formula	space group	theory	excess of the minimum direct energy gap over E<sub>g</sub> (DFT, TASK functional) [eV]
indium gallium aluminum sulfide (InGa<sub>2</sub>AlS<sub>4</sub>)	P3m1, #156	TASK	0.69